Simulation summary

Calculations on Hg-site Li (Li<sub>Hg</sub>) in monoclinic Cu<sub>2</sub>HgGeSeS<sub>3</sub> (space group Cm, monoclinic) (Δμ at the growth limit of lowest defect ΔH<sub>f</sub>) with r2SCAN with HSE06 band edges yield a defect formation energy of the 0 charge state for E<sub>F</sub> at the valence band edge of 0.65 eV and a defect formation energy of the -1 charge state for E<sub>F</sub> at the valence band edge of 0.69 eV. Calculations on interstitial Te (Te<sub>i</sub>) in orthorhombic zinc beryllium telluride ZnBeTe<sub>2</sub> (space group Pmn2<sub>1</sub>, orthorhombic) (Δμ at the growth limit of lowest defect ΔH<sub>f</sub>) with r2SCAN+rVV10 with HSE06 band edges (remark: further charges may be stable) yield a defect formation energy of the +2 charge state for E<sub>F</sub> at the valence band edge of 3.19 eV, a defect formation energy of the +1 charge state for E<sub>F</sub> at the valence band edge of 3.16 eV, a defect formation energy of the 0 charge state for E<sub>F</sub> at the valence band edge of 3.46 eV, a defect formation energy of the -1 charge state for E<sub>F</sub> at the valence band edge of 5.82 eV and a defect formation energy of the -2 charge state for E<sub>F</sub> at the valence band edge of 8.03 eV. With r2SCAN with HSE06 band edges, we obtain for an Y monovacancy (V<sub>Y</sub>) in rhombohedral yttrium molybdenum oxide Y<sub>6</sub>MoO<sub>12</sub> (space group R-3, rhombohedral) (Δμ at the growth limit of lowest defect ΔH<sub>f</sub>) (remark: further charges may be stable) a defect formation energy of the +1 charge state for E<sub>F</sub> at the valence band edge of 3.72 eV, a defect formation energy of the 0 charge state for E<sub>F</sub> at the valence band edge of 5.56 eV, a defect formation energy of the -1 charge state for E<sub>F</sub> at the valence band edge of 7.00 eV, a defect formation energy of the -2 charge state for E<sub>F</sub> at the valence band edge of 8.45 eV and a defect formation energy of the -3 charge state for E<sub>F</sub> at the valence band edge of 10.14 eV. With r2SCAN with HSE06 band edges, we obtain for Al-site Mg (Mg<sub>Al</sub>) in monoclinic Al<sub>7</sub>BN<sub>8</sub> (space group Cm, monoclinic) (4b position, fractional coordinates 0.34, 0.24, 0.17, optimal growth conditions for forming the defect) (remark: further charges may be stable) a defect formation energy of the +3 charge state for E<sub>F</sub> at the valence band edge of -0.41 eV, a defect formation energy of the +2 charge state for E<sub>F</sub> at the valence band edge of -0.41 eV, a defect formation energy of the +1 charge state for E<sub>F</sub> at the valence band edge of 0.73 eV and a defect formation energy of the -1 charge state for E<sub>F</sub> at the valence band edge of 2.99 eV. With r2SCAN with HSE06 band edges, we obtain for Ge on S's site in Mg2GeS4 (space group Pnma) (site 8d at 0.17 0.52 0.25, in the growth that favours it most) a defect formation energy of the +4 charge state for E<sub>F</sub> at the valence band edge of -0.98 eV, a defect formation energy of the +3 charge state for E<sub>F</sub> at the valence band edge of -1.03 eV, a defect formation energy of the +2 charge state for E<sub>F</sub> at the valence band edge of -0.18 eV, a defect formation energy of the +1 charge state for E<sub>F</sub> at the valence band edge of 1.21 eV, a defect formation energy of the 0 charge state for E<sub>F</sub> at the valence band edge of 3.11 eV and a defect formation energy of the -1 charge state for E<sub>F</sub> at the valence band edge of 5.66 eV. With r2SCAN with HSE06 band edges, we obtain for a S monovacancy (V<sub>S</sub>) in vysotskite (PdS) (Δμ at the growth limit of lowest defect ΔH<sub>f</sub>) (remark: further charges may be stable) a defect formation energy of the +2 charge state for E<sub>F</sub> at the valence band edge of 0.60 eV, a defect formation energy of the +1 charge state for E<sub>F</sub> at the valence band edge of 1.20 eV and a defect formation energy of the 0 charge state for E<sub>F</sub> at the valence band edge of 1.95 eV. Calculations on interstitial Pd (Pd<sub>i</sub>) in tetragonal lanthanum palladium oxide La<sub>2</sub>Pd<sub>2</sub>O<sub>5</sub> (space group P4<sub>2</sub>/m, tetragonal) (Δμ at the growth limit of lowest defect ΔH<sub>f</sub>) with r2SCAN with HSE06 band edges (remark: further charges may be stable) yield a defect formation energy of the +1 charge state for E<sub>F</sub> at the valence band edge of 1.82 eV and a defect formation energy of the 0 charge state for E<sub>F</sub> at the valence band edge of 3.58 eV. With r2SCAN with HSE06 band edges, we obtain for H at an interstitial site (H<sub>i</sub>) in monoclinic CaTe<sub>2</sub>O<sub>5</sub> (space group P2<sub>1</sub>/c, monoclinic) (Δμ at the growth limit of lowest defect ΔH<sub>f</sub>) a defect formation energy of the +1 charge state for E<sub>F</sub> at the valence band edge of -1.71 eV, a defect formation energy of the 0 charge state for E<sub>F</sub> at the valence band edge of 1.98 eV and a defect formation energy of the -1 charge state for E<sub>F</sub> at the valence band edge of 4.88 eV. With r2SCAN with HSE06 band edges, we obtain for Al-site Ti (Ti<sub>Al</sub>) in ABW-type RbAlSiO<sub>4</sub> (Δμ at the growth limit of lowest defect ΔH<sub>f</sub>) a defect formation energy of the +1 charge state for E<sub>F</sub> at the valence band edge of -3.54 eV, a defect formation energy of the 0 charge state for E<sub>F</sub> at the valence band edge of 0.97 eV and a defect formation energy of the -1 charge state for E<sub>F</sub> at the valence band edge of 7.69 eV. Calculations on a Na monovacancy (V<sub>Na</sub>) in orthorhombic sodium platinum selenide Na<sub>2</sub>PtSe<sub>2</sub> (space group Cmc2<sub>1</sub>, orthorhombic) (4a (0, 0.33, 0.23), allowed μ<sub>i</sub> giving the lowest defect ΔH<sub>f</sub>) with r2SCAN with HSE06 band edges (remark: further charges may be stable) yield a defect formation energy of the -1 charge state for E<sub>F</sub> at the valence band edge of 1.22 eV. Calculations on antisite Cu on the Sn sublattice (Cu<sub>Sn</sub>) in stannite-type Cu<sub>2</sub>HgSnS<sub>4</sub> (Δμ at the growth limit of lowest defect ΔH<sub>f</sub>) with r2SCAN with HSE06 band edges (remark: further charges may be stable) yield a defect formation energy of the -1 charge state for E<sub>F</sub> at the valence band edge of 1.55 eV, a defect formation energy of the -2 charge state for E<sub>F</sub> at the valence band edge of 2.44 eV and a defect formation energy of the -3 charge state for E<sub>F</sub> at the valence band edge of 3.77 eV. Calculations on La on Sr's site in Sr2NdTaO6 (space group P21/c) (in the growth that favours it most) with r2SCAN with HSE06 band edges (remark: further charges may be stable) yield a defect formation energy of the +1 charge state for E<sub>F</sub> at the valence band edge of -3.93 eV and a defect formation energy of the 0 charge state for E<sub>F</sub> at the valence band edge of 0.91 eV. Calculations on antisite Mo on the Se sublattice (Mo<sub>Se</sub>) in tetragonal copper molybdenum selenide Cu<sub>2</sub>MoSe<sub>4</sub> (space group P-42m, tetragonal) (Δμ at the growth limit of lowest defect ΔH<sub>f</sub>) with r2SCAN+rVV10 with HSE06 band edges yield a defect formation energy of the 0 charge state for E<sub>F</sub> at the valence band edge of 5.32 eV, a defect formation energy of the -1 charge state for E<sub>F</sub> at the valence band edge of 6.50 eV and a defect formation energy of the -2 charge state for E<sub>F</sub> at the valence band edge of 8.33 eV. Calculations on Zn on Ga's site in AgZnGaTe3 (space group Cm) (in the growth that favours it most) with r2SCAN+rVV10 with HSE06 band edges yield a defect formation energy of the 0 charge state for E<sub>F</sub> at the valence band edge of 0.31 eV and a defect formation energy of the -1 charge state for E<sub>F</sub> at the valence band edge of 0.34 eV. Calculations on H at an interstitial site (H<sub>i</sub>) in monoclinic CaAlSiO<sub>4</sub>F (space group C2/c, monoclinic) (Δμ at the growth limit of lowest defect ΔH<sub>f</sub>) with r2SCAN with HSE06 band edges yield a defect formation energy of the +1 charge state for E<sub>F</sub> at the valence band edge of -1.87 eV, a defect formation energy of the 0 charge state for E<sub>F</sub> at the valence band edge of 3.56 eV and a defect formation energy of the -1 charge state for E<sub>F</sub> at the valence band edge of 7.44 eV. With r2SCAN with HSE06 band edges, we obtain for Ta-site Fe (Fe<sub>Ta</sub>) in anosovite-type Ta<sub>3</sub>N<sub>5</sub> (8f (0, 0.13, 0.56), at equilibrium with the competing phases the host would decompose into) (remark: further charges may be stable) a defect formation energy of the -3 charge state for E<sub>F</sub> at the valence band edge of 8.44 eV.